Computed values

Within DFT-PBEsol, C1 Ge2 Si2 Sn1 [Imm2, #44] is found to have a unit cell volume of 229.5 Å³ and a number of atoms in the cell of 12.
T2-phase Nb₅GeB₂ was studied in DFT-r2SCAN, where its volume of the conventional unit cell (32 atoms) equals 461.4 Å³.
Within DFT (LDA), MgZn3O4 [I4/mmm] is found to have a unit-cell volume (16 atoms) of 148.1 Å³.
Co3 Ta1 [I4/mmm, #139] was studied in DFT-r2SCAN, where its unit cell volume equals 96.89 Å³ and its number of atoms in the cell equals 8.
ScInF6 [Fm-3m] was studied in DFT-r2SCAN, where its unit cell volume (32 atoms) equals 544.5 Å³.
O4 Sn1 Zr1 [I4₁/amd, #141] was studied in DFT-r2SCAN, where its volume of the unit cell (24 atoms) equals 316.3 Å³.
Within DFT-PBE, rock-salt EuTe is found to have a volume of the conventional unit cell of 279.5 Å³ and a number of formula units Z of 4.
As1 Bi1 P1 Sb1 Sc4 [P2/m, #10] was studied in MACE-MPA-0 (machine-learned potential), where its unit cell volume (8 atoms) equals 181.8 Å³.
Ge3 S2 Te1 [C2/m, #12] was studied in r²SCAN+rVV10, where its cell volume V (Z = 4) equals 578.6 Å³.
Within MACE-MPA-0 (machine-learned potential), Ba1 Ge1 O5 Zr1 [C2/c, #15] is found to have a volume of the unit cell of 500.6 Å³, a number of atoms in the cell of 32 and a volume per atom of 15.65 Å³.
Within PET-MAD-S 1.6 (machine-learned potential), vacancy-ordered double perovskite Cs2TeCl6 [Fm-3m] is found to have a unit cell volume (36 atoms) of 1173 Å³ and a volume per atom of 32.59 Å³.
Cs3GaPu2Br9 [P-3m1] was studied in r²SCAN+rVV10, where its conventional cell volume (Z = 1) equals 592.8 Å³.
Cs1 Ga1 H2 [Pnma, #62] was studied in DFT-r2SCAN, where its unit cell volume equals 356.8 Å³, its number of atoms in the cell equals 16 and its volume per atom equals 22.30 Å³.
Pb5 S1 Se3 Te1 [Cm, #8] was studied in PET-OMAD-S (machine-learned potential), where its volume of the conventional unit cell (20 atoms) equals 576.4 Å³ and its volume per atom equals 28.82 Å³.
Within DFT-r2SCAN, Bi1 Cu3 Mg2 [R3̄m, #166] is found to have a unit cell volume (hexagonal axes, Z = 3) of 329.7 Å³.
BaPtZnGa2 [I-4m2] was studied in PET-MAD-S 1.6 (machine-learned potential), where its conventional cell volume (Z = 2) equals 216.8 Å³.
Within DFT-r2SCAN, TiPtSi [F-43m] is found to have a volume of the conventional unit cell (Z = 4) of 202.5 Å³.
Within r²SCAN+rVV10, Br3 Ca3 N1 [P2₁/m, #11] is found to have a volume of the unit cell of 339.9 Å³ and a number of formula units Z of 2.
stishovite (SiO₂) [P4₂/mnm, #136] was studied in DFT-r2SCAN, where its volume of the conventional unit cell (Z = 2) equals 46.74 Å³ and its volume per atom equals 7.790 Å³.
Mn1 Na5 O4 [Pmn2₁, #31] was studied in PBE+U, where its conventional cell volume equals 281.0 Å³ and its number of formula units Z equals 2.
C2 Si1 Ta1 [P3m1, #156] was studied in PET-OMat-S (machine-learned potential), where its unit-cell volume equals 148.9 Å³ and its number of atoms in the cell equals 12.
Cu1 Ni1 O2 [C2/c, #15] was studied in DFT-r2SCAN, where its volume of the conventional unit cell (32 atoms) equals 301.4 Å³.
Within DFT-r2SCAN, Ca4Au3Bi [R-3m] is found to have a cell volume (hexagonal axes, 24 atoms) of 623.9 Å³ and a volume per atom of 26.00 Å³.
Rh3 Y2 Zr1 [P3̄m1, #164] was studied in N12, where its volume of the conventional unit cell (6 atoms) equals 113.0 Å³.
IrCoGe [P63/mmc] was studied in MACE-MPA-0 (machine-learned potential), where its unit cell volume (Z = 2) equals 78.57 Å³.
Ti1 V3 [Cmcm, #63] was studied in PET-OMat-S (machine-learned potential), where its cell volume (Z = 4) equals 230.6 Å³.
Within r²SCAN+U+rVV10, Co9ReO4(OH)17 [P3m1] is found to have a volume of the conventional unit cell (48 atoms) of 558.7 Å³ and a volume per atom of 11.64 Å³.
Within revPBE, rock-salt VO [Fm-3m] is found to have a cell volume V of 78.56 Å³, a number of formula units Z of 4 and a volume per atom of 9.820 Å³.
Within revPBE+D3(BJ), Al2 Ga3 Sb5 [R3m, #160] (remark: doubtful: the cell isn't fully relaxed) is found to have a conventional cell volume (hexagonal axes, 30 atoms) of 852.2 Å³.
O4 V3 [I4/mmm, #139] was studied in DFT-PBEsol (remark: doubtful), where its volume of the unit cell (Z = 2) equals 128.5 Å³ and its volume per atom equals 9.178 Å³.
Mn1 O4 Sb1 [P2/c, #13] was studied in DFT-HSE06, where its cell volume equals 130.6 Å³, its number of formula units Z equals 2 and its volume per atom equals 10.88 Å³.
KNaMoO4 [Cmcm] was studied in DFT (LDA), where its unit cell volume (Z = 4) equals 437.4 Å³.